We ran DFT (r2SCAN) on Ga₂CuAsTe₂ in No. 22 and found that its volume of the conventional unit cell is 617.8 Å³, its number of atoms in the cell is 24 and its volume per atom is 25.74 Å³.